Calculated properties

| Compound | Space group | Functional | Result |
|---|---|---|---|
| YMg$_{5}$Pt$_{6}$ | P2/m | r2SCAN meta-GGA | imaginary part of the interband dielectric function at 3 eV 10; imaginary part of the interband dielectric function at 5 eV 5.5 |
| Y$_{2}$ZrAg | P4/mmm | r2SCAN meta-GGA | imaginary part of the interband dielectric function at 3 eV 9.7; imaginary part of the interband dielectric function at 5 eV 4.5 |
| Ru$_{2}$RhGa$_{3}$ | P4/mmm | r2SCAN meta-GGA | imaginary part of the interband dielectric function at 3 eV 13; imaginary part of the interband dielectric function at 5 eV 5.6 |
| Ti4AuIn | Cmmm | r2SCAN meta-GGA | imaginary part of the interband dielectric function at 3 eV 17; imaginary part of the interband dielectric function at 5 eV 7.9 |
| Rh$_{2}$Zn | C2/m | r2SCAN meta-GGA | imaginary part of the interband dielectric function at 0.5 eV 110; imaginary part of the interband dielectric function at 0.75 eV 65; imaginary part of the interband dielectric function at 1 eV 56; imaginary part of the interband dielectric function at 1.25 eV 50; imaginary part of the interband dielectric function at 1.5 eV 45; imaginary part of the interband dielectric function at 2 eV 32 |
| Ca$_{2}$Mg$_{2}$Zn$_{15}$ | R-3m | r2SCAN meta-GGA | imaginary part of the interband dielectric function at 0.5 eV 146; imaginary part of the interband dielectric function at 0.75 eV 61; imaginary part of the interband dielectric function at 1 eV 36; imaginary part of the interband dielectric function at 1.25 eV 29; imaginary part of the interband dielectric function at 1.5 eV 36; imaginary part of the interband dielectric function at 2 eV 31 |
| TaPd$_{2}$Zn | P4/mmm | r2SCAN meta-GGA | imaginary part of the interband dielectric function at 0.5 eV 30; imaginary part of the interband dielectric function at 0.75 eV 34; imaginary part of the interband dielectric function at 1 eV 34; imaginary part of the interband dielectric function at 1.25 eV 31; imaginary part of the interband dielectric function at 1.5 eV 29; imaginary part of the interband dielectric function at 2 eV 18 |
| Mg$_{6}$IrPd$_{2}$ | P-3m1 | r2SCAN meta-GGA | imaginary part of the interband dielectric function at 0.5 eV 73; imaginary part of the interband dielectric function at 0.75 eV 64; imaginary part of the interband dielectric function at 1 eV 47; imaginary part of the interband dielectric function at 1.25 eV 26; imaginary part of the interband dielectric function at 1.5 eV 18; imaginary part of the interband dielectric function at 2 eV 15 |
| Ir$_{4}$SnSi$_{3}$ | Pm | r2SCAN meta-GGA | imaginary part of the interband dielectric function at 0.5 eV 33; imaginary part of the interband dielectric function at 0.75 eV 18; imaginary part of the interband dielectric function at 1 eV 11; imaginary part of the interband dielectric function at 1.25 eV 10; imaginary part of the interband dielectric function at 1.5 eV 8.6; imaginary part of the interband dielectric function at 2 eV 13 |
| Sr$_{3}$Mg$_{3}$Sn$_{8}$ | Immm | r2SCAN meta-GGA | imaginary part of the interband dielectric function at 3 eV 16; imaginary part of the interband dielectric function at 5 eV 4.3 |
| Sr$_{4}$Ag$_{3}$Ga | Pmm2 | r2SCAN meta-GGA | imaginary part of the interband dielectric function at 3 eV 5.4; imaginary part of the interband dielectric function at 5 eV 3.0 |
| TiNiPtGa | F-43m | r2SCAN meta-GGA | imaginary part of the interband dielectric function at 0.5 eV 35; imaginary part of the interband dielectric function at 0.75 eV 51; imaginary part of the interband dielectric function at 1 eV 24; imaginary part of the interband dielectric function at 1.25 eV 13; imaginary part of the interband dielectric function at 1.5 eV 17; imaginary part of the interband dielectric function at 2 eV 19 |
| MgIrCu | Imma | r2SCAN meta-GGA | imaginary part of the interband dielectric function at 0.5 eV 63; imaginary part of the interband dielectric function at 0.75 eV 41; imaginary part of the interband dielectric function at 1 eV 34; imaginary part of the interband dielectric function at 1.25 eV 26; imaginary part of the interband dielectric function at 1.5 eV 21; imaginary part of the interband dielectric function at 2 eV 17 |
| Sc$_{6}$IrZn$_{5}$ | Cmmm | r2SCAN meta-GGA | imaginary part of the interband dielectric function at 3 eV 11; imaginary part of the interband dielectric function at 5 eV 9.7 |
| Au$_{4}$InBi | F-43m | r2SCAN meta-GGA | imaginary part of the interband dielectric function at 0.5 eV 99; imaginary part of the interband dielectric function at 0.75 eV 64; imaginary part of the interband dielectric function at 1 eV 41; imaginary part of the interband dielectric function at 1.25 eV 23; imaginary part of the interband dielectric function at 1.5 eV 18; imaginary part of the interband dielectric function at 2 eV 15 |
| Ca$_{2}$Au$_{6}$Sn$_{3}$ | P-62m | r2SCAN meta-GGA | imaginary part of the interband dielectric function at 3 eV 10; imaginary part of the interband dielectric function at 5 eV 5.2 |
| Mg$_{8}$NiAu$_{2}$ | C2/m | r2SCAN meta-GGA | imaginary part of the interband dielectric function at 0.5 eV 92; imaginary part of the interband dielectric function at 0.75 eV 44; imaginary part of the interband dielectric function at 1 eV 32; imaginary part of the interband dielectric function at 1.25 eV 20; imaginary part of the interband dielectric function at 1.5 eV 23; imaginary part of the interband dielectric function at 2 eV 21 |
| La$_{2}$Ni$_{2}$Ag$_{3}$ | C2/m | r2SCAN meta-GGA | imaginary part of the interband dielectric function at 0.5 eV 59; imaginary part of the interband dielectric function at 0.75 eV 41; imaginary part of the interband dielectric function at 1 eV 29; imaginary part of the interband dielectric function at 1.25 eV 26; imaginary part of the interband dielectric function at 1.5 eV 24; imaginary part of the interband dielectric function at 2 eV 21 |
| MgZrPd$_{2}$Al$_{2}$ | P-3m1 | r2SCAN meta-GGA | imaginary part of the interband dielectric function at 3 eV 11; imaginary part of the interband dielectric function at 5 eV 7.1 |
| Sc5P3 | P63/mcm | r2SCAN meta-GGA | imaginary part of the interband dielectric function at 3 eV 8.8; imaginary part of the interband dielectric function at 5 eV 8.5 |
| LaCuAl | P21/c | r2SCAN meta-GGA | imaginary part of the interband dielectric function at 0.5 eV 82; imaginary part of the interband dielectric function at 0.75 eV 47; imaginary part of the interband dielectric function at 1 eV 35; imaginary part of the interband dielectric function at 1.25 eV 27; imaginary part of the interband dielectric function at 1.5 eV 24; imaginary part of the interband dielectric function at 2 eV 18 |
| Zr$_{2}$AlAs | Amm2 | r2SCAN meta-GGA | imaginary part of the interband dielectric function at 3 eV 12; imaginary part of the interband dielectric function at 5 eV 10 |
| La$_{3}$Pd$_{2}$CuAl$_{3}$ | P-62m | r2SCAN meta-GGA | imaginary part of the interband dielectric function at 0.5 eV 49; imaginary part of the interband dielectric function at 0.75 eV 39; imaginary part of the interband dielectric function at 1 eV 38; imaginary part of the interband dielectric function at 1.25 eV 37; imaginary part of the interband dielectric function at 1.5 eV 29; imaginary part of the interband dielectric function at 2 eV 21 |
| MoRhPt$_{6}$ | C2/m | r2SCAN meta-GGA | imaginary part of the interband dielectric function at 0.5 eV 166; imaginary part of the interband dielectric function at 0.75 eV 133; imaginary part of the interband dielectric function at 1 eV 122; imaginary part of the interband dielectric function at 1.25 eV 89; imaginary part of the interband dielectric function at 1.5 eV 61; imaginary part of the interband dielectric function at 2 eV 37 |
| HfRu$_{4}$Al$_{3}$ | Pmmm | r2SCAN meta-GGA | imaginary part of the interband dielectric function at 0.5 eV 41; imaginary part of the interband dielectric function at 0.75 eV 32; imaginary part of the interband dielectric function at 1 eV 20; imaginary part of the interband dielectric function at 1.25 eV 15; imaginary part of the interband dielectric function at 1.5 eV 11; imaginary part of the interband dielectric function at 2 eV 8.1 |
| Cu4Zn5 | I4/mmm | r2SCAN meta-GGA | imaginary part of the interband dielectric function at 3 eV 11; imaginary part of the interband dielectric function at 5 eV 5.4 |
| TiRh$_{2}$Cu | Pmmn | r2SCAN meta-GGA | imaginary part of the interband dielectric function at 0.5 eV 64; imaginary part of the interband dielectric function at 0.75 eV 45; imaginary part of the interband dielectric function at 1 eV 36; imaginary part of the interband dielectric function at 1.25 eV 33; imaginary part of the interband dielectric function at 1.5 eV 37; imaginary part of the interband dielectric function at 2 eV 24 |
| CrFe12Ge3 | Pm-3m | r2SCAN meta-GGA | imaginary part of the interband dielectric function at 3 eV 13; imaginary part of the interband dielectric function at 5 eV 8.2 |
| La$_{2}$Pd$_{5}$Pt$_{5}$ | Pmmm | r2SCAN meta-GGA | imaginary part of the interband dielectric function at 3 eV 13; imaginary part of the interband dielectric function at 5 eV 7.9 |
| MnGa2 | P4/mmm | r2SCAN meta-GGA | imaginary part of the interband dielectric function at 3 eV 18; imaginary part of the interband dielectric function at 5 eV 12 |
| PdAg2Bi | F-43m | r2SCAN meta-GGA | imaginary part of the interband dielectric function at 3 eV 15; imaginary part of the interband dielectric function at 5 eV 4.8 |
| Pd6PtBi | P4/mmm | r2SCAN meta-GGA | imaginary part of the interband dielectric function at 0.5 eV 138; imaginary part of the interband dielectric function at 0.75 eV 84; imaginary part of the interband dielectric function at 1 eV 47; imaginary part of the interband dielectric function at 1.25 eV 34; imaginary part of the interband dielectric function at 1.5 eV 29; imaginary part of the interband dielectric function at 2 eV 21 |